Simulation summary

V3Co2B4 (space group Immm); r2SCAN; volume of the conventional unit cell (18 atoms) 161.1 Å³
CrC$_{6}$O$_{6}$ (chromium carbonyl) (space group No. 62); r2SCAN0; volume of the conventional unit cell 809.1 Å³; number of formula units Z 4
LaB$_{4}$ (lanthanum tetraboride) (space group No. 127); r2SCAN; volume of the conventional unit cell 224.3 Å³; number of formula units Z 4; volume per atom 11.21 Å³
Y3In4N7 (space group C2/m); PET-OMat-S (machine-learned potential); volume of the conventional unit cell 385.4 Å³; number of atoms in the cell 28
TaCo (space group No. 187); PBEsol; volume of the conventional unit cell 28.25 Å³; number of formula units Z 1
BaSrCa$_{2}$Zn$_{4}$Ge$_{4}$ (space group No. 12); PBEsol; volume of the conventional unit cell (24 atoms) 551.7 Å³
CuNiH$_{3}$ (space group No. 221); HSE06; volume of the conventional unit cell (Z = 1) 32.96 Å³
TlCl (space group Cmcm); PBEsol; volume of the conventional unit cell 232.2 Å³; number of formula units Z 4
SbBN$_{2}$ (space group No. 187); vdW-DF-cx; volume of the conventional unit cell 49.16 Å³; number of formula units Z 1
LiMoO2 (space group R-3m); r2SCAN+U; volume of the conventional unit cell (hexagonal axes, Z = 3) 121.9 Å³; volume per atom 10.16 Å³
Ca$_{3}$Mn$_{2}$O$_{8}$ (space group No. 166); PBEsol; volume of the conventional unit cell (hexagonal axes) 477.0 Å³; number of formula units Z 3
ZnInAlO$_{4}$ (space group No. 160); PBE+D4+U; volume of the conventional unit cell (hexagonal axes) 234.8 Å³; number of formula units Z 3
Au2GeTe2 (space group P21/c); r2SCAN+rVV10; volume of the conventional unit cell (Z = 4) 573.2 Å³
TlIn$_{2}$SnBr$_{5}$ (space group No. 36); r2SCAN+rVV10; volume of the conventional unit cell 1305 Å³; number of atoms in the cell 36
Sc5O5N (space group C2/m); r2SCAN; volume of the conventional unit cell 255.6 Å³; number of atoms in the cell 22; volume per atom 11.62 Å³
Cd3HgTe4 (space group R3m); r2SCAN; volume of the conventional unit cell (hexagonal axes) 847.6 Å³; number of atoms in the cell 24